AlAsIn₂N₂ [No. 156] by PBEsol+D3(BJ) -> volume of the conventional unit cell 98.17 Å³, number of atoms in the cell 6, volume per atom 16.36 Å³
ZrNiAl-type LaPdSn by CHGNet 0.3.0 (machine-learned potential) -> unit-cell volume (9 atoms) 222.4 Å³
VMoCl6 [F222] by r2SCAN+U+rVV10 -> unit cell volume 1530 Å³, number of formula units Z 8, volume per atom 23.91 Å³
Ga₂In₃P₄Sb [No. 8] by DFT (r2SCAN) -> unit cell volume 502.4 Å³, number of formula units Z 2, volume per atom 25.12 Å³
hcp zirconium by r2SCAN+D4 -> unit-cell volume (2 atoms) 46.80 Å³
BeZn3S4 [Amm2] by DFT-PBEsol -> volume of the unit cell (16 atoms) 286.5 Å³
FrO₂Sc [No. 122] by r2SCAN0 -> volume of the unit cell 340.1 Å³, number of formula units Z 4
Br₉Cs₃GeMg₂ [No. 164] by r2SCAN+rVV10 -> unit cell volume (Z = 1) 473.4 Å³